r2SCAN+rVV10 gives SrMo6Te8 (#148) a product of resistivity and electron mean free path along the least favourable axis of 121 ×10⁻¹⁶ Ω m².
DFT (r2SCAN) predicts that the (101) surface plane of La2Te4O11 (#15) (outermost layer Te, subsurface O) has an average surface stress (f_xx + f_yy)/2 (positive in tension) of 0.2 N/m.
r2SCAN+U predicts that alpha-quartz-type FePO4 (P3121) (at 300 K) has a C_V/V of 1.96 MJ/(m³ K).
DFT (r2SCAN) predicts that Zr2ZnC (#194) has a calculated band gap of 0.0 eV.
hybrid DFT (HSE06) gives NaBiHgF6 (#143) a calculated band gap of 4.7 eV.
r2SCAN+rVV10 with HSE06 band edges gives Pb (100) on top of AgLaOS (103), lattice match 2 (remark: this method failed a lab check: a barrier's change between two metals on one substrate) an n-type barrier height of 1.03 eV and a p-type barrier height of 1.37 eV.
DFT (r2SCAN) predicts that YFe2B2 (P-1) has an atomic volume of 12 A^3/atom.
DFT (PBEsol) gives a neutral Cu vacancy defect (VCu) in Li2CuAs (#164) (32-atom host supercell, chemical potentials taken from the elemental phases) a formation energy E_f of 0.3 eV.
DFT (r2SCAN) gives SmMn2Ge2 (I4/mmm) a maximum atomic-sphere spin moment excluding 4f moments of 3.59 μB.
MACE-MPA-0 (machine-learned potential) gives ordered Hg0.375Zn0.625S0.625Se0.375 (#156) a bulk modulus B of 54 GPa.
r2SCAN+rVV10 with HSE06 band edges gives AuSn (10-10) on top of SrHfO3 (010) (remark: this method failed a lab check: a barrier's change between two metals on one substrate) an n-type barrier height of 2.07 eV and a p-type barrier height of 3.67 eV.
DFT (r2SCAN) predicts that Li3AuO2 (#136) has an average Bader charge of Li of 0.89 e, an average Bader charge of Au of 0.12 e and an average Bader charge of O of -1.39 e.